First-principles data

KLiUSe3 (P21/m) by r2SCAN+rVV10 => mean Bader charge (K) 0.83 e, mean Bader charge (Li) 0.87 e, mean Bader charge (U) 1.97 e, mean Bader charge (Se) -1.22 e
K₄NaAuP₂ (P6₃/mmc, hexagonal) by r2SCAN+rVV10 => mean Bader charge (K) 0.72 e, mean Bader charge (Na) 0.82 e, mean Bader charge (Au) -0.88 e, mean Bader charge (P) -1.41 e
GdReB₄ (Pbam, orthorhombic) by r2SCAN meta-GGA => mean Bader charge (Gd) 1.63 e, mean Bader charge (Re) 0.37 e, mean Bader charge (B) -0.50 e
ScPd₆Au₂ (P4₂/mnm, tetragonal) by r2SCAN meta-GGA => mean Bader charge (Sc) 1.70 e, mean Bader charge (Pd) -0.15 e, mean Bader charge (Au) -0.39 e
MgNi2O4 (Pbcm) by r2SCAN+U => mean Bader charge (Mg) 1.77 e, mean Bader charge (Ni) 1.45 e, mean Bader charge (O) -1.17 e
LaNi3CuAl (P2/m) by r2SCAN meta-GGA => mean Bader charge (La) 1.41 e, mean Bader charge (Ni) -0.78 e, mean Bader charge (Cu) -0.56 e, mean Bader charge (Al) 1.48 e
Y2V4Al3N3 (C2/c) by r2SCAN meta-GGA => mean Bader charge (Y) 1.65 e, mean Bader charge (V) 1.03 e, mean Bader charge (Al) -0.69 e, mean Bader charge (N) -1.79 e
CrFeRuSi (F4̄3m, cubic) by r2SCAN meta-GGA => mean Bader charge (Cr) 0.88 e, mean Bader charge (Fe) -0.17 e, mean Bader charge (Ru) -0.99 e, mean Bader charge (Si) 0.28 e
Ba2Cu2PuS5 (C2/m) by r2SCAN meta-GGA => mean Bader charge (Ba) 1.49 e, mean Bader charge (Cu) 0.48 e, mean Bader charge (Pu) 1.88 e, mean Bader charge (S) -1.16 e
Rb₃K₃Te₄Se₂ (P6̄2m, hexagonal) by r2SCAN+rVV10 => mean Bader charge (Rb) 0.78 e, mean Bader charge (K) 0.81 e, mean Bader charge (Te) -0.79 e, mean Bader charge (Se) -0.80 e
MgIr (Cmmm, orthorhombic) by r2SCAN meta-GGA => mean Bader charge (Mg) 1.61 e, mean Bader charge (Ir) -1.61 e
Sr₆AuZn (I4/mmm, tetragonal) by r2SCAN meta-GGA => mean Bader charge (Sr) 0.61 e, mean Bader charge (Au) -1.98 e, mean Bader charge (Zn) -1.70 e
C14H13BrF4N2O (P-1) by r2SCAN+rVV10 => mean Bader charge (C) 0.38 e, mean Bader charge (H) 0.10 e, mean Bader charge (O) -1.22 e, mean Bader charge (N) -1.31 e, mean Bader charge (Br) 0.05 e, mean Bader charge (F) -0.68 e
La2YCoSn (P4/mmm) by r2SCAN meta-GGA => mean Bader charge (La) 1.01 e, mean Bader charge (Y) 1.54 e, mean Bader charge (Co) -1.53 e, mean Bader charge (Sn) -2.03 e
MnPt2Sn4 (R-3m) by r2SCAN meta-GGA => mean Bader charge (Mn) 0.69 e, mean Bader charge (Pt) -1.35 e, mean Bader charge (Sn) 0.50 e
AuTeI (P2₁/c, monoclinic) by r2SCAN+rVV10 => mean Bader charge (Au) -0.13 e, mean Bader charge (Te) 0.38 e, mean Bader charge (I) -0.26 e
FeNi₂Zn (Pmmm, orthorhombic) by r2SCAN meta-GGA => mean Bader charge (Fe) 0.40 e, mean Bader charge (Ni) -0.29 e, mean Bader charge (Zn) 0.19 e
LuAgSe₂ (P2₁2₁2₁, orthorhombic) by r2SCAN meta-GGA => mean Bader charge (Ag) 0.34 e, mean Bader charge (Lu) 1.93 e, mean Bader charge (Se) -1.14 e
Ba₃Pt₄Zn₂In₂ (P3̄m1, trigonal) by r2SCAN meta-GGA => mean Bader charge (Ba) 1.29 e, mean Bader charge (Pt) -1.33 e, mean Bader charge (Zn) 0.09 e, mean Bader charge (In) 0.64 e
C₇H₁₄Cl₂N₆OS₂ (P1̄, triclinic) by r2SCAN+rVV10 => mean Bader charge (C) 0.55 e, mean Bader charge (H) 0.36 e, mean Bader charge (O) -1.18 e, mean Bader charge (N) -1.11 e, mean Bader charge (S) 0.26 e, mean Bader charge (Cl) -0.76 e
TiRuAs (Ima2) by r2SCAN meta-GGA => mean Bader charge (Ti) 1.44 e, mean Bader charge (Ru) -0.55 e, mean Bader charge (As) -0.90 e
Ni₃VTe₂S₂ (Cmm2, orthorhombic) by r2SCAN meta-GGA => mean Bader charge (Ni) 0.26 e, mean Bader charge (V) 1.26 e, mean Bader charge (Te) -0.24 e, mean Bader charge (S) -0.78 e
Sr₃NbAs₃O (Pnma, orthorhombic) by r2SCAN+rVV10 => mean Bader charge (Sr) 1.48 e, mean Bader charge (Nb) 1.64 e, mean Bader charge (As) -1.59 e, mean Bader charge (O) -1.31 e
Li2CoP2O7 (C2/c) by r2SCAN+U => mean Bader charge (Li) 0.91 e, mean Bader charge (Co) 1.44 e, mean Bader charge (P) 3.88 e, mean Bader charge (O) -1.57 e